DFT results

[r2SCAN+U shifted to the HSE06 gap] MnAg₂F₅ (space group C2/c, No. 15): real part of the refractive index for E ∥ c at 589 nm = 1.66, refractive index for 589 nm light polarised parallel to the b-axis = 1.76, refractive index n at 589 nm for polarisation normal to (100) = 1.77
[r2SCAN+rVV10 shifted to the HSE06 gap] C₈H₈N₂O₄S₂ (space group P2₁/c, No. 14): refractive index for 589 nm light polarised parallel to the b-axis = 1.60, 589 nm refractive index for polarization 25° off the c-axis = 1.73, refractive index n at 39° from [100] (λ = 589 nm) = 2.12
[r2SCAN+U shifted to the HSE06 gap] BiFeAs₂O₈ (space group I-4m2, No. 119): ordinary refractive index at 589 nm = 2.23, real part of the refractive index for E ∥ c at 589 nm = 2.36
[r2SCAN+U shifted to the HSE06 gap] Ag5CoF8 (space group I-4): ordinary refractive index at 589 nm = 1.46, real part of the refractive index for E ∥ c at 589 nm = 1.72
[r2SCAN shifted to the HSE06 gap] LaHPo (space group P-6m2, No. 187): ordinary refractive index at 589 nm = 3.30, real part of the refractive index for E ∥ c at 589 nm = 3.50
[r2SCAN+rVV10 shifted to the HSE06 gap] C₁₀H₁₂N₄O₅S₂Zn (space group C2/c, No. 15): refractive index for 589 nm light polarised parallel to the b-axis = 1.66, refractive index n at 30° from [100] (λ = 589 nm) = 1.84, 589 nm refractive index for polarization 28° off the c-axis = 1.89
[r2SCAN+rVV10 shifted to the HSE06 gap] HgCs₂Cl₄ (space group Pnma, No. 62): refractive index along the a axis at 589 nm = 1.78, refractive index for 589 nm light polarised parallel to the b-axis = 1.75, real part of the refractive index for E ∥ c at 589 nm = 1.73
[r2SCAN+rVV10 shifted to the HSE06 gap] Tl4NpS4 (space group C2/m): refractive index for 589 nm light polarised parallel to the b-axis = 3.16, 589 nm refractive index for polarization 22° off the c-axis = 3.19, refractive index n at 54° from [100] (λ = 589 nm) = 3.23
[r2SCAN+rVV10 shifted to the HSE06 gap] CsK2Ag3P2 (space group R-3m): ordinary refractive index at 589 nm = 3.47, real part of the refractive index for E ∥ c at 589 nm = 3.08
[r2SCAN+U shifted to the HSE06 gap] PdCoCuO₄ (space group Imma, No. 74): refractive index along the a axis at 589 nm = 3.39, refractive index for 589 nm light polarised parallel to the b-axis = 3.99, real part of the refractive index for E ∥ c at 589 nm = 4.03
[r2SCAN shifted to the HSE06 gap] LaTaON2 (space group P21/c): refractive index along the a axis at 589 nm = 2.85, refractive index for 589 nm light polarised parallel to the b-axis = 3.02, real part of the refractive index for E ∥ c at 589 nm = 3.30
[r2SCAN+U shifted to the HSE06 gap] Ni₄CdCs₅F₁₅ (space group P6₃/mmc, No. 194): ordinary refractive index at 589 nm = 1.57, real part of the refractive index for E ∥ c at 589 nm = 1.58
[r2SCAN shifted to the HSE06 gap] Al₃ErC₃ (space group P6₃/mmc, No. 194): ordinary refractive index at 589 nm = 3.50, real part of the refractive index for E ∥ c at 589 nm = 3.88
[r2SCAN shifted to the HSE06 gap] LiH₃Se₂O₆ (space group Pc, No. 7): refractive index for 589 nm light polarised parallel to the b-axis = 1.77, index of refraction at 589 nm almost perpendicular to the ab-plane = 1.79, refractive index n at 6° from [100] (λ = 589 nm) = 1.83
[r2SCAN+rVV10 shifted to the HSE06 gap] K2SrNpBr8 (space group P2/m): refractive index n at 36° from [100] (λ = 589 nm) = 1.79, refractive index for 589 nm light polarised parallel to the b-axis = 1.82, 589 nm refractive index for polarization 36° off the c-axis = 1.83
[r2SCAN+rVV10 shifted to the HSE06 gap] Tl2Mg2US6 (space group C2/m): refractive index n at 11° from [100] (λ = 589 nm) = 2.77, refractive index for 589 nm light polarised parallel to the b-axis = 2.93, 589 nm refractive index for polarization 28° off the c-axis = 2.95
[r2SCAN+rVV10 shifted to the HSE06 gap] C₃H₄N₄O (space group P2₁/c, No. 14): refractive index n at 27° from [100] (λ = 589 nm) = 1.49, 589 nm refractive index for polarization 50° off the c-axis = 1.89, refractive index for 589 nm light polarised parallel to the b-axis = 1.94
[r2SCAN shifted to the HSE06 gap] Mo₂Na₂O₇ (space group Cmce, No. 64): refractive index along the a axis at 589 nm = 2.05, refractive index for 589 nm light polarised parallel to the b-axis = 1.94, real part of the refractive index for E ∥ c at 589 nm = 2.05
[r2SCAN shifted to the HSE06 gap] La₂CF₂ (space group P-3m1, No. 164): ordinary refractive index at 589 nm = 3.07, real part of the refractive index for E ∥ c at 589 nm = 2.82
[r2SCAN shifted to the HSE06 gap] TiNp₂Na₃S₆ (space group C2/m, No. 12): n(589 nm) at 28° from the b axis = 0.80, refractive index n at 28° from [100] (λ = 589 nm) = 2.09, refractive index at 589 nm normal to the ab plane = 2.27
[r2SCAN+rVV10 shifted to the HSE06 gap] C₁₃H₁₉ClO₄ (space group P2₁, No. 4): 589 nm refractive index for polarization 25° off the c-axis = 1.59, refractive index n at 24° from [100] (λ = 589 nm) = 1.62, refractive index for 589 nm light polarised parallel to the b-axis = 1.66
[r2SCAN+U shifted to the HSE06 gap] Fe₃CoBi₄O₁₂ (space group P1, No. 1): 589 nm refractive index for polarization 29° off the c-axis = 2.37, n(589 nm) at 9° from the b axis = 2.44, refractive index n at 32° from [100] (λ = 589 nm) = 2.50
[r2SCAN+rVV10 shifted to the HSE06 gap] C₄H₇N₃O₂ (space group P2₁/c, No. 14): 589 nm refractive index for polarization 30° off the c-axis = 1.49, refractive index n at 18° from [100] (λ = 589 nm) = 1.91, refractive index for 589 nm light polarised parallel to the b-axis = 1.92
[r2SCAN shifted to the HSE06 gap] AmLi₆O₆ (space group R-3m, No. 166): ordinary refractive index at 589 nm = 2.00, real part of the refractive index for E ∥ c at 589 nm = 1.87